First-principles data

[HSE06 with spin–orbit coupling] Ag2HgSnSe3S (#8), electrons in the conduction band: thermoelectric power (TEP) at 900 K with doping of 1e+18 per cubic centimetre = -280 uV/K, thermoelectric power (TEP) at 900 K with doping of 1e+19 per cubic centimetre = -172 uV/K, thermoelectric power (TEP) at 900 K with doping of 1e+20 per cubic centimetre = -68 uV/K